Computed values

HSE06+SOC gives holes in SrS (Pm-3m) a thermopower at 300 K for a doping level of 1e+18 cm⁻³ of 528 μV K⁻¹, a thermopower at 300 K for a doping level of 1e+19 cm⁻³ of 331 μV K⁻¹, a thermopower at 300 K for a doping level of 1e+20 cm⁻³ of 151 μV K⁻¹ and a thermopower at 300 K for a doping level of 1e+21 cm⁻³ of 45 μV K⁻¹.

r2SCAN predicts that CuAgAl (C2/m) has a reflectivity at 450 nm of 62 %, a reflectivity at 550 nm of 63 %, a reflectivity at 633 nm of 61 % and a reflectivity at 650 nm of 60 %.